Q: What does DFT (PBEsol) give for Co5 Mo1 Ni1 Ta1 (P4/mmm)?
A: The density of states within about 0.2 eV of the Fermi level is 0.814 states/eV per atom, the spin polarisation near the Fermi level is -3.12 % and the largest spin moment on one atom is 0.235 μB.

Task: estimate the DFT (r2SCAN) result for Y3InN (P63/mmc).
Answer: absorption of a small sphere in water (400 to 700 nm) 19 μm²/μm³ and absorption of a small sphere in water (700 to 1350 nm) 5.7 μm²/μm³